* Ti5Ga3O in P63/mcm, hexagonal: r2SCAN meta-GGA Ti 3d projected DOS at the Fermi level (states/eV per Ti atom) 0.80, Ga 4s projected DOS at the Fermi level (states/eV per Ga atom) 0.004, Ga 4p projected DOS at the Fermi level (states/eV per Ga atom) 0.14, O 2p projected DOS at the Fermi level (states/eV per O atom) 0.089
* CuAl5 in Pmmm, orthorhombic: EAM (force field) (remark: without LO-TO splitting) highest Γ-point phonon frequency 291 cm⁻¹